- YPd2P2 (I4/mmm, #139): r2SCAN calculated band gap 0.00 eV
- Cs2UO2Cl4 (C2/m, #12), +1.5% biaxial strain parallel to (001): r²SCAN+D4 calculated band gap 2.56 eV